Sr3VO6 (Cmc2_1) by derived from displacements and Berry phases for the dielectric response (r2SCAN) => mean polar phonon frequency 151 cm-1